Calculated properties

Task: estimate the r2SCAN+rVV10 result for Cd4HgSe5 (P3m1).
Answer: electrons per atom (filled shells, Hg 5d) 10, band centre from the valence band top (filled shells, Hg 5d) -6.43 eV, electrons per atom (filled shells, Cd 4d) 10, band centre from the valence band top (filled shells, Cd 4d) -8.12 eV, electrons per atom (filled shells, Se 4p) 5.1 and band centre from the valence band top (filled shells, Se 4p) -2.25 eV

Task: estimate the r2SCAN+rVV10 result for CdKCsCl4 (P21/m).
Answer: electrons per atom (filled shells, Cl 3p) 5.7 and band centre from the valence band top (filled shells, Cl 3p) -1.05 eV